Computed values

VTeF in No. 65 was studied in r2SCAN+rVV10, where its cell volume V (12 atoms) equals 221.9 Å³.
Ca3Co4Ge4 in No. 217 was studied in r²SCAN, where its unit cell volume (22 atoms) equals 384.8 Å³ and its volume per atom equals 17.49 Å³.
CdMgSSe in No. 8 was studied in r²SCAN, where its volume of the conventional unit cell equals 411.3 Å³, its number of formula units Z equals 4 and its volume per atom equals 25.70 Å³.
Within r2SCAN+D3(BJ), PdSiS4 in C2/m is found to have a cell volume of 221.5 Å³ and a number of atoms in the cell of 12.